Simulation summary

## ScGa2 in Imma
r2SCAN results
remark: metallic, and in good metals electrons carry most of the heat
κel at 300 K from the Wiedemann–Franz relation: 28 W/(m K)
ratio of bulk modulus to shear modulus: 1.62
longitudinal acoustic velocity: 5.32 km/s
transverse elastic wave velocity vt: 3.09 km/s
average sound speed v_avg: 3.43 km/s
ΘD: 392 K
amorphous limit of the lattice thermal conductivity: 0.94 W/(m K)